DFT results

glassy Si-Mg-Al-O (cation ratio Si:Mg:Al = 50:27:23) by r²SCAN with HSE06's shift (remark: a learned potential made the glass) → calculated Eg (Tauc) 6.19 eV, refractive index at a wavelength of 633 nm 1.567
glassy Ge-Te-Se (37 at.% Te and 24 at.% Se, balance Ge) by r²SCAN with HSE06's shift (remark: a learned potential made the glass; this method failed a lab check: Tauc gap, between like materials) → calculated Eg (Tauc) 0.670 eV
glassy Hf-Y-Si-O (cation ratio Hf:Y:Si = 49:33:18) by r²SCAN with HSE06's shift (remark: a learned potential made the glass) → calculated Eg (Tauc) 5.739 eV, refractive index at a wavelength of 633 nm 1.955
glassy Se-Ge-S (31 at.% Ge and 12 at.% S, balance Se) by r²SCAN with HSE06's shift (remark: a learned potential made the glass; this method failed a lab check: Tauc gap, between like materials) → calculated Eg (Tauc) 1.74 eV
glassy Hf-Si-Al-Zr-O (cation ratio Hf:Si:Al:Zr = 57:27:11:5) by r²SCAN with HSE06's shift (remark: a learned potential made the glass) → calculated Eg (Tauc) 5.742 eV, refractive index at a wavelength of 633 nm 1.886
glassy Se-Si-Ge (19 at.% Si and 16 at.% Ge, balance Se) by r²SCAN with HSE06's shift (remark: a learned potential made the glass; this method failed a lab check: Tauc gap, between like materials) → calculated Eg (Tauc) 1.911 eV
glassy As-Te-Sb-Ge (30 at.% Te, 20 at.% Sb and 11 at.% Ge, balance As) by r²SCAN with HSE06's shift (remark: a learned potential made the glass; this method failed a lab check: Tauc gap, between like materials) → calculated Eg (Tauc) 0.611 eV
glassy Si32.1Al9O21.2N37.7 by r²SCAN with HSE06's shift (remark: a learned potential made the glass) → calculated Eg (Tauc) 5.046 eV, refractive index at a wavelength of 633 nm 1.869
glassy Si29.8Ca6.1O60.9N3.2 by r²SCAN with HSE06's shift (remark: a learned potential made the glass) → calculated Eg (Tauc) 6.587 eV, refractive index at a wavelength of 633 nm 1.539
amorphous Ge39Sb25S21Se15 by r²SCAN with HSE06's shift (remark: a learned potential made the glass; this method failed a lab check: Tauc gap, between like materials) → calculated Eg (Tauc) 0.629 eV
glassy Ge-Te-Se (34 at.% Te and 28 at.% Se, balance Ge) by r²SCAN with HSE06's shift (remark: a learned potential made the glass; this method failed a lab check: Tauc gap, between like materials) → calculated Eg (Tauc) 0.711 eV
glassy Ta-Si-O (cation ratio Ta:Si = 79:21) by r²SCAN with HSE06's shift (remark: a learned potential made the glass) → calculated Eg (Tauc) 4.769 eV, refractive index at a wavelength of 633 nm 1.974
glassy Si-Al-Ge-B-O (cation ratio Si:Al:Ge:B = 30:29:23:18) by r²SCAN with HSE06's shift (remark: a learned potential made the glass) → calculated Eg (Tauc) 5.877 eV, refractive index at a wavelength of 633 nm 1.549